compound  space group  method  L* value  a* value  CIELAB b*  chroma C*
Ag₅Se₅Sn  C2/m  DFT-r2SCAN  62  1  -2  2
Cu5ZnAl2  I41/amd  DFT-r2SCAN  69  10  -14  17
SrZn3Al  I4mm  DFT-r2SCAN  86  -9  14  16
Au₃Ga₄NiY₂  P4̄m2  DFT-r2SCAN  78  0.00  5  5
Y2Au4AlSi3  P-4m2  DFT-r2SCAN  76  0.00  -1  1
NiPtTa₄  P4/mcc  DFT-r2SCAN  79  1  2  2
Pt₅RhSc₄  C2/m  DFT-r2SCAN  77  0.00  7  7
CoGa₃Sc₃Si₂  P6̄2m  DFT-r2SCAN  76  3  -3  4
Pt₂Sn₄Sr₃  C2/m  DFT-r2SCAN  73  2  -5  5
Ca₄IrPd  C2/c  DFT-r2SCAN  76  -2  9  9
Mg6RhGa12  R-3  DFT-r2SCAN  90  0.00  1  1
CaGe₂MgRu₂  P4mm  DFT-r2SCAN  74  0.00  5  5
rammelsbergite (As₂Ni)  Pnnm  DFT-r2SCAN  81  -1  0.00  1
Rh2MnIn  P4/mmm  DFT-r2SCAN  75  1  3  3
AgBi2TeO8  C2/m  DFT-r2SCAN  48  -1  4  4
SSb  P3̄m1  r2SCAN+rVV10  77  -3  -4  4
MgP₂Sc₂  P4/mbm  DFT-r2SCAN  74  2  4  5
AuGeN₂Ti₄  P6̄m2  DFT-r2SCAN  79  -4  2  4
MoRu₃V₁₂  P4/mmm  DFT-r2SCAN  83  0.00  5  5
Y2Cu2GeSi  P-6m2  DFT-r2SCAN  75  8  18  19
Cu₃Te₄  C2/m  DFT-r2SCAN  90  -6  28  29
ordered Ba₀.₅Sr₀.₅Au₅  Pmmm  DFT-r2SCAN  80  5  12  13
AsBiHg  Cmcm  r2SCAN+rVV10  92  0.00  2  2
Al₇La₂Pd  I4₁md  DFT-r2SCAN  81  1  0.00  2
Ru2HfGe  Fm-3m  DFT-r2SCAN  77  -4  5  6
CoMoZn  I4mm  DFT-r2SCAN  81  0.00  1  1
GeP  P3̄m1  r2SCAN+rVV10  67  1  0.00  1
In₂LaPd₅  Immm  DFT-r2SCAN  77  -1  2  2
Pd₆SiZn₅  Immm  DFT-r2SCAN  78  4  13  13
La4RhPtBr2  P2/m  r2SCAN+rVV10  61  2  -3  3
Ag₁₂AlZn₃  P4/mmm  DFT-r2SCAN  91  0.00  3  3
Ni5Se8  F-43m  DFT-r2SCAN  78  1  3  3